{"compound": "BaMg2Au", "space_group": "R3m", "method": "r2SCAN+SOC", "DOS within ~0.2 eV of EF [states/eV per atom]": 0.613, "average band velocity magnitude at EF [10⁵ m/s]": 4.820}